{"formula": "NH4Cd2ClF4", "sg": "Pmmn", "xc": "r2SCAN", "cell volume (24 atoms) [Å³]": 277.9, "volume per atom [Å³]": 11.58}
{"formula": "Zr4NiCu", "sg": "P4/mmm", "xc": "EAM (force field)", "unit-cell volume (Z = 1) [Å³]": 109.5}
{"formula": "Li2GeSSe2", "sg": "Imm2", "xc": "PBEsol", "volume of the unit cell (Z = 2) [Å³]": 262.1, "volume per atom [Å³]": 21.84}
{"formula": "CsRbZrCl6", "sg": "F-43m", "xc": "PBEsol", "unit cell volume [Å³]": 1073, "number of formula units Z": 4}
{"formula": "Pt10InPb", "sg": "Pmmm", "xc": "HISS", "unit cell volume [Å³]": 191.0, "number of formula units Z": 1}
{"formula": "Tl2BaS2", "sg": "P-3m1", "xc": "r2SCAN", "conventional cell volume [Å³]": 164.8, "number of atoms in the cell": 5}
{"formula": "B1 NaBr", "xc": "PBEsol", "cell volume (8 atoms) [Å³]": 207.0}
{"formula": "NaPuBr4", "sg": "C2/m", "xc": "r2SCAN+rVV10", "unit cell volume (12 atoms) [Å³]": 394.7, "volume per atom [Å³]": 32.89}
{"formula": "Zr3PbB5", "sg": "P-6m2", "xc": "r2SCAN", "unit cell volume [Å³]": 232.0, "number of atoms in the cell": 18, "volume per atom [Å³]": 12.89}
{"formula": "Zr2S3Te", "sg": "P3m1", "xc": "r2SCAN+rVV10", "unit cell volume [Å³]": 148.8, "number of formula units Z": 1}
{"formula": "ScNbC2", "sg": "P63/mmc", "xc": "r2SCAN", "unit cell volume (Z = 2) [Å³]": 94.16, "volume per atom [Å³]": 11.77}
{"formula": "RbBrCl2", "sg": "R-3m", "xc": "LDA", "cell volume V (hexagonal axes, Z = 3) [Å³]": 321.6}